| Crystal | Symmetry | Functional | Result |
|---|---|---|---|
| InGe2SbSe5 | No. 156 | optB88-vdW | volume per atom 27.0 Å^3/atom |
| PdV2Se4S2 | C2/m | r2SCAN+rVV10 | nearest-neighbour Pd–S distance 2.32 angstrom; nearest-neighbour V–S distance 2.36 angstrom; nearest-neighbour Pd–Se distance 2.45 angstrom; nearest-neighbour V–Se distance 2.50 angstrom |
| YAg6Ge2 | P4/mmm | DFT-r2SCAN | ΔH_f -0.19 eV per atom |
| HfTa2Cu3Zn6 | No. 35 | PET-OMat-S (machine-learned potential) | ΔH_f -0.05 eV per atom |